Simulation summary

With r²SCAN, we obtain for Ni31Si12 (P321) an intraband plasma frequency of 1.89 eV, a root mean square (RMS) electron velocity on the Fermi surface of 1.62 ×10⁵ m/s, a ρ_0 × λ of 23.8 ×10⁻¹⁶ Ω m², a min. plasma freq. of 1.70 eV, a largest principal value of ω_p of 1.98 eV and a ρ_0λ along the best axis of 21.6 ×10⁻¹⁶ Ω m².
With r²SCAN, we obtain for In2Ir2Mg3 (R-3m) an intraband plasma frequency of 4.89 eV, a root mean square (RMS) electron velocity on the Fermi surface of 6.31 ×10⁵ m/s, a ρ_0 × λ of 14.6 ×10⁻¹⁶ Ω m², a min. plasma freq. of 2.92 eV, a largest principal value of ω_p of 5.62 eV and a ρ_0λ along the best axis of 11.7 ×10⁻¹⁶ Ω m².